Simulation summary

| Formula | Space group | Method | Result |
|---|---|---|---|
| LaCuZn3 | Cmcm, No. 63 | r²SCAN | states at the Fermi level per eV per atom of its element (La 5d) 1.47; states at the Fermi level per eV per atom of its element (La 4f) 0.12; states at the Fermi level per eV per atom of its element (Cu 3d) 0.093; states at the Fermi level per eV per atom of its element (Zn 3d) 0.010 |
| Mg2RhPt9 | P4/mmm, No. 123 | r²SCAN | states at the Fermi level per eV per atom of its element (Rh 4d) 1.36; states at the Fermi level per eV per atom of its element (Pt 5d) 0.91 |
| Ti2AuSn | P4/mmm, No. 123 | r²SCAN | states at the Fermi level per eV per atom of its element (Ti 3d) 0.52; states at the Fermi level per eV per atom of its element (Au 5d) 0.076; states at the Fermi level per eV per atom of its element (Sn 5s) 0.002; states at the Fermi level per eV per atom of its element (Sn 5p) 0.072 |
| CaPtZn2Si | Imm2, No. 44 | r²SCAN | states at the Fermi level per eV per atom of its element (Ca 3d) 0.47; states at the Fermi level per eV per atom of its element (Pt 5d) 0.33; states at the Fermi level per eV per atom of its element (Zn 3d) 0.014; states at the Fermi level per eV per atom of its element (Si 3p) 0.53 |
| Li2Rh3B2 | Pbam, No. 55 | r²SCAN | states at the Fermi level per eV per atom of its element (Rh 4d) 0.24; states at the Fermi level per eV per atom of its element (B 2p) 0.10 |
| Tl2Rh2USe6 | C2/m | r²SCAN+rVV10 | states at the Fermi level per eV per atom of its element (Tl 6s) 0.013; states at the Fermi level per eV per atom of its element (Tl 6p) 0.22; states at the Fermi level per eV per atom of its element (Rh 4d) 0.33; states at the Fermi level per eV per atom of its element (U 6d) 0.049; states at the Fermi level per eV per atom of its element (U 5f) 0.97; states at the Fermi level per eV per atom of its element (Se 4p) 0.11 |
| Zr3Cu4Si2 | P-62m, No. 189 | r²SCAN | states at the Fermi level per eV per atom of its element (Zr 4d) 0.73; states at the Fermi level per eV per atom of its element (Cu 3d) 0.11; states at the Fermi level per eV per atom of its element (Si 3p) 0.11 |
| CeZrTaN3 | P21/m | r²SCAN | states at the Fermi level per eV per atom of its element (Ce 5d) 0.14; states at the Fermi level per eV per atom of its element (Ce 4f) 0.87; states at the Fermi level per eV per atom of its element (Zr 4d) 0.24; states at the Fermi level per eV per atom of its element (Ta 5d) 0.45; states at the Fermi level per eV per atom of its element (N 2p) 0.038 |
| CrSn4Se8 | R-3m | r²SCAN+rVV10 | states at the Fermi level per eV per atom of its element (Cr 3d) 0.91; states at the Fermi level per eV per atom of its element (Sn 5s) 0.18; states at the Fermi level per eV per atom of its element (Sn 5p) 0.092; states at the Fermi level per eV per atom of its element (Se 4p) 0.19 |
| NiPu2HfS5 | Cmc2_1, No. 36 | r²SCAN | states at the Fermi level per eV per atom of its element (Ni 3d) 0.15; states at the Fermi level per eV per atom of its element (Pu 6d) 0.031; states at the Fermi level per eV per atom of its element (Pu 5f) 0.20; states at the Fermi level per eV per atom of its element (Hf 5d) 0.051; states at the Fermi level per eV per atom of its element (S 3p) 0.024 |
| Ba5Sr6 | Immm, No. 71 | r²SCAN | states at the Fermi level per eV per atom of its element (Ba 5d) 0.77; states at the Fermi level per eV per atom of its element (Sr 4d) 0.59 |
| YNiAl2 | Pnma, No. 62 | r²SCAN | states at the Fermi level per eV per atom of its element (Y 4d) 0.60; states at the Fermi level per eV per atom of its element (Ni 3d) 0.27; states at the Fermi level per eV per atom of its element (Al 3p) 0.24 |